* MnSbS2 (space group R-3m): r2SCAN with spin–orbit coupling MCA constant 0.39 MJ/m³, magnetocrystalline anisotropy (MCA) 0.21 meV per magnetic atom, μ₀H_K 1.8 T, dimensionless magnetic hardness (κ) 1.29, theoretical maximum energy product 59 kJ/m³, μ₀M_spin 0.55 T
* Ti4FeRu3 (space group Pmmm): r2SCAN with spin–orbit coupling MCA constant 0.0045 MJ/m³
* VRh3Pt12 (space group P4/mmm): r2SCAN with spin–orbit coupling MCA constant 0.25 MJ/m³, magnetocrystalline anisotropy (MCA) 0.37 meV per magnetic atom, μ₀M_spin 0.13 T
* Ag2MnAsSe4 (space group I-4): r2SCAN with spin–orbit coupling MCA constant 0.13 MJ/m³, magnetocrystalline anisotropy (MCA) 0.17 meV per magnetic atom, μ₀H_K 1.5 T, dimensionless magnetic hardness (κ) 1.80, theoretical maximum energy product 10 kJ/m³, μ₀M_spin 0.23 T
* Fe3Rh3Pd2 (space group Immm): r2SCAN with spin–orbit coupling MCA constant 0.73 MJ/m³, magnetocrystalline anisotropy (MCA) 0.17 meV per magnetic atom, μ₀H_K 1.2 T, dimensionless magnetic hardness (κ) 0.65, theoretical maximum energy product 433 kJ/m³, μ₀M_spin 1.48 T
* Fe3CoP2 (space group Pmc21): r2SCAN with spin–orbit coupling MCA constant 0.87 MJ/m³, magnetocrystalline anisotropy (MCA) 0.12 meV per magnetic atom, μ₀H_K 2.4 T, dimensionless magnetic hardness (κ) 1.16, theoretical maximum energy product 162 kJ/m³, μ₀M_spin 0.90 T
* NiFeTe3 (space group P-6c2): r2SCAN with spin–orbit coupling MCA constant 0.88 MJ/m³, magnetocrystalline anisotropy (MCA) 0.61 meV per magnetic atom
* ZnMnIn2F6 (space group Fm-3m): r2SCAN with spin–orbit coupling MCA constant -0.035 MJ/m³, magnetocrystalline anisotropy (MCA) -0.032 meV per magnetic atom
* LaYRu4 (space group R3m): r2SCAN with spin–orbit coupling MCA constant 0.66 MJ/m³, magnetocrystalline anisotropy (MCA) 0.15 meV per magnetic atom
* Fe6GaGe (space group P4/mmm): r2SCAN with spin–orbit coupling MCA constant 0.13 MJ/m³, magnetocrystalline anisotropy (MCA) 0.013 meV per magnetic atom, μ₀H_K 0.19 T, dimensionless magnetic hardness (κ) 0.23, theoretical maximum energy product 235 kJ/m³, μ₀M_spin 1.78 T
* Fr2CoMnS4 (space group Fddd): r2SCAN with spin–orbit coupling MCA constant 0.12 MJ/m³, magnetocrystalline anisotropy (MCA) 0.092 meV per magnetic atom
* Ni6ZnIn (space group P4/mmm): r2SCAN with spin–orbit coupling MCA constant 0.067 MJ/m³, magnetocrystalline anisotropy (MCA) 0.0066 meV per magnetic atom, μ₀H_K 0.56 T, dimensionless magnetic hardness (κ) 0.97, theoretical maximum energy product 18 kJ/m³, μ₀M_spin 0.30 T